We ran r²SCAN+rVV10 on amorphous SiC1.632 (2.324 g/cc) (remark: a learned potential made the glass; this method failed its lab check; its conductivities tend to be low) and found that its κ_AF at 100 K is 0.435 W/m-K, its κ_AF at 150 K is 0.678 W/m-K, its κ_AF at 200 K is 0.850 W/m-K, its κ_AF at 250 K is 0.967 W/m-K, its κ_AF at 400 K is 1.15 W/m-K and its κ_AF at 500 K is 1.21 W/m-K.